YMoN₃ (yttrium molybdenum nitride) [No. 40], evaluated at temperature T = 300 K by r2SCAN meta-GGA -> lattice thermal conductivity (a) 8.5 W/(m K), lattice thermal conductivity (b) 4.1 W/(m K), lattice thermal conductivity (c) 3.8 W/(m K)
Be₂GeSiN₄ [No. 82], evaluated at temperature T = 300 K by r2SCAN meta-GGA -> lattice thermal conductivity 94 W/(m K), isotopically pure lattice thermal conductivity 110 W/(m K), lattice thermal conductivity in 100 nm grains 31 W/(m K), lattice thermal diffusivity 37 mm²/s, isochoric heat capacity 2.57 MJ/(m³ K), heat capacity weighted anharmonic linewidth percent of frequency 0.19
K2CaThSe4 [P2/m], at 300 K by r2SCAN+rVV10 -> lattice thermal conductivity (a) 2.4 W/(m K), lattice thermal conductivity (b) 3.9 W/(m K), lattice thermal conductivity (c) 1.8 W/(m K)
SrIn₂N₂ (strontium indium nitride) [No. 194], evaluated at temperature T = 600 K by r2SCAN meta-GGA -> lattice thermal conductivity 6.5 W/(m K), isotopically pure lattice thermal conductivity 6.5 W/(m K), lattice thermal conductivity in 100 nm grains 4.7 W/(m K), lattice thermal diffusivity 2.9 mm²/s, isochoric heat capacity 2.26 MJ/(m³ K), heat capacity weighted anharmonic linewidth percent of frequency 4.2
Ba₂SiTe₂S₂ [No. 11], evaluated at temperature T = 300 K by r2SCAN+rVV10 -> lattice thermal conductivity 1.4 W/(m K), isotopically pure lattice thermal conductivity 1.5 W/(m K), lattice thermal conductivity in 100 nm grains 1.1 W/(m K), lattice thermal diffusivity 1.2 mm²/s, isochoric heat capacity 1.22 MJ/(m³ K), heat capacity weighted anharmonic linewidth percent of frequency 2.1
ZnAuF₅ (zinc gold fluoride) [No. 2], evaluated at temperature T = 300 K by r2SCAN meta-GGA -> lattice thermal conductivity 2.6 W/(m K), isotopically pure lattice thermal conductivity 2.6 W/(m K), lattice thermal conductivity in 100 nm grains 2.2 W/(m K), lattice thermal diffusivity 1.0 mm²/s, isochoric heat capacity 2.52 MJ/(m³ K), heat capacity weighted anharmonic linewidth percent of frequency 5.8
jeppeite (potassium hexatitanate), evaluated at temperature T = 600 K by r2SCAN meta-GGA -> lattice thermal conductivity (a) 1.8 W/(m K), lattice thermal conductivity (b) 3.3 W/(m K), lattice thermal conductivity (c) 2.7 W/(m K)
BaNiSe₂O₈ [No. 148], evaluated at temperature T = 600 K by r2SCAN+U -> lattice thermal conductivity (a) 1.7 W/(m K), lattice thermal conductivity (b) 1.7 W/(m K), lattice thermal conductivity (c) 1.1 W/(m K)
Sr₂SnN₂ (strontium tin nitride) [No. 64], evaluated at temperature T = 300 K by r2SCAN meta-GGA (remark: metallic, and in good metals electrons carry most of the heat; the lattice part leaves out scattering by electrons, so may be too high) -> lattice thermal conductivity (a) 4.4 W/(m K), lattice thermal conductivity (b) 3.6 W/(m K), lattice thermal conductivity (c) 2.9 W/(m K)
strontium sulfate (SrSO₄) [No. 181], evaluated at temperature T = 600 K by r2SCAN meta-GGA -> lattice thermal conductivity (a) 1.2 W/(m K), lattice thermal conductivity (b) 1.2 W/(m K)
ordered Mg₀.₅Hg₀.₅Se [No. 8], evaluated at temperature T = 300 K by r2SCAN+rVV10 -> lattice thermal conductivity (a) 0.60 W/(m K), lattice thermal conductivity (b) 1.1 W/(m K), lattice thermal conductivity (c) 0.61 W/(m K)
Ca3In2P4 [Pnnm], at 300 K by r2SCAN meta-GGA -> lattice thermal conductivity 1.9 W/(m K), isotopically pure lattice thermal conductivity 1.9 W/(m K), lattice thermal conductivity in 100 nm grains 1.3 W/(m K), lattice thermal diffusivity 1.2 mm²/s, isochoric heat capacity 1.60 MJ/(m³ K), heat capacity weighted anharmonic linewidth percent of frequency 3.0